| Crystal | Space group | Functional | ΔE_hull [meV/atom] | Crystal binding energy relative to isolated atoms [eV per atom] | Total DOS at the Fermi energy [per eV per atom] | Unenhanced Sommerfeld coefficient γ [mJ/(mol K²)] | Density ρ [g/cm³] | E_form (SOC) [eV per atom] |
|---|---|---|---|---|---|---|---|---|
| SrIr2Al9 | P6/mmm | r2SCAN | 0.0 | 4.63 | 0.12 | 3.4 | 5.18 | -0.590 |